{"compound": "CdSe (cadmium selenide)", "space_group": "P63/mmc", "method": "GGA-PBEsol", "unit cell volume (4 atoms) [Å³]": 90.85}
{"compound": "Na2SnI4", "space_group": "P-1", "method": "r2SCAN meta-GGA", "cell volume V (35 atoms) [Å³]": 1365}
{"compound": "PbGa4S4", "space_group": "Pa-3", "method": "HSEsol", "unit cell volume [Å³]": 1601, "number of atoms in the cell": 72}
{"compound": "HfTiSe4", "space_group": "P-4m2", "method": "GGA-PBEsol", "volume of the conventional unit cell [Å³]": 130.8, "number of formula units Z": 1}
{"compound": "Sr2PbSnO6", "space_group": "I4/m", "method": "r2SCAN meta-GGA", "unit cell volume (20 atoms) [Å³]": 281.3}
{"compound": "fluorite calcium fluoride", "method": "revPBE+D3(BJ)", "volume of the unit cell [Å³]": 168.4, "number of atoms in the cell": 12}
{"compound": "Rh2Ni3", "space_group": "Immm", "method": "r²SCAN+rVV10", "cell volume (Z = 2) [Å³]": 119.7}
{"compound": "MgAl2SiO6", "space_group": "P-3m1", "method": "PBE+D3(BJ)", "volume of the conventional unit cell [Å³]": 101.6, "number of formula units Z": 1, "volume per atom [Å³]": 10.16}
{"compound": "TaSn2", "space_group": "Fddd", "method": "r2SCAN meta-GGA", "unit cell volume (Z = 16) [Å³]": 1073}
{"compound": "LuSc4", "space_group": "I4/mmm", "method": "r2SCAN meta-GGA", "unit cell volume (10 atoms) [Å³]": 258.5}
{"compound": "beta-tin silicon", "method": "SCAN", "volume of the unit cell (4 atoms) [Å³]": 60.28}
{"compound": "VTaSi", "space_group": "P4/nmm", "method": "SCAN", "volume of the unit cell [Å³]": 91.49, "number of formula units Z": 2, "volume per atom [Å³]": 15.25}
{"compound": "RuAu", "space_group": "Fddd", "method": "r2SCAN meta-GGA", "volume of the conventional unit cell [Å³]": 244.6, "number of atoms in the cell": 16}
{"compound": "IrNi6Cu2Ag3", "space_group": "Immm", "method": "PET-OMat-S (machine-learned potential)", "volume of the conventional unit cell [Å³]": 310.7, "number of formula units Z": 2}
{"compound": "FeSn4", "space_group": "P4/mcc", "method": "N12", "unit cell volume [Å³]": 218.7, "number of atoms in the cell": 10}
{"compound": "PbSi2Ge3", "space_group": "Imm2", "method": "GGA-PBEsol", "unit-cell volume [Å³]": 289.2, "number of atoms in the cell": 12, "volume per atom [Å³]": 24.10}